Simulation summary

We ran r²SCAN+SOC on holes in W2InAgO8 in P2/c (remark: The holes are so heavy that they may hop rather than move in bands, which the calculation assumes) and found that its maximum S²σ/τ at 300 K is 5.4 ×10¹⁰ W/(m K² s), its maximum S²σ/τ at 600 K is 6.3 ×10¹⁰ W/(m K² s) and its maximum S²σ/τ at 900 K is 6.1 ×10¹⁰ W/(m K² s). When holes in zincblende AlP is calculated with HSE06+SOC, the maximum S²σ/τ at 300 K is 21 ×10¹⁰ W/(m K² s), the maximum S²σ/τ at 600 K is 58 ×10¹⁰ W/(m K² s) and the maximum S²σ/τ at 900 K is 100 ×10¹⁰ W/(m K² s). When n-type conduction in kesterite-type ZnCu2SiSe4 is calculated with r²SCAN+SOC, the maximum S²σ/τ at 300 K is 3.3 ×10¹⁰ W/(m K² s), the maximum S²σ/τ at 600 K is 11 ×10¹⁰ W/(m K² s) and the maximum S²σ/τ at 900 K is 24 ×10¹⁰ W/(m K² s). We ran r²SCAN+SOC on holes in AlAgS2 in R-3m and found that its maximum S²σ/τ at 300 K is 24 ×10¹⁰ W/(m K² s), its maximum S²σ/τ at 600 K is 55 ×10¹⁰ W/(m K² s) and its maximum S²σ/τ at 900 K is 94 ×10¹⁰ W/(m K² s). We ran HSE06+SOC on holes in tetragonal perovskite SnSrO3 and found that its maximum S²σ/τ at 300 K is 31 ×10¹⁰ W/(m K² s), its maximum S²σ/τ at 600 K is 55 ×10¹⁰ W/(m K² s) and its maximum S²σ/τ at 900 K is 65 ×10¹⁰ W/(m K² s). When n-type conduction in GeS in P21/m is calculated with r²SCAN+SOC (remark: The undoped crystal's own electrons and holes change the coefficient by 10 μV/K or more up to 10¹⁹ per cm³ at 600 K and up to 10¹⁹ at 900 K, and the second set's often at heavier doping and lower temperature too. Those values hang on the gap, and on giving electrons and holes the same relaxation time. r2SCAN usually makes a gap too narrow. HSE06 gives these bands a gap of 0.47 eV), the maximum S²σ/τ at 300 K is 2.8 ×10¹⁰ W/(m K² s), the maximum S²σ/τ at 600 K is 9.1 ×10¹⁰ W/(m K² s) and the maximum S²σ/τ at 900 K is 24 ×10¹⁰ W/(m K² s). When holes in InN is calculated with HSE06+SOC, the maximum S²σ/τ at 300 K is 12 ×10¹⁰ W/(m K² s), the maximum S²σ/τ at 600 K is 34 ×10¹⁰ W/(m K² s) and the maximum S²σ/τ at 900 K is 59 ×10¹⁰ W/(m K² s). We ran HSE06+SOC on holes in ScSbS3 in P21/m and found that its maximum S²σ/τ at 300 K is 3.7 ×10¹⁰ W/(m K² s), its maximum S²σ/τ at 600 K is 9.5 ×10¹⁰ W/(m K² s) and its maximum S²σ/τ at 900 K is 16 ×10¹⁰ W/(m K² s).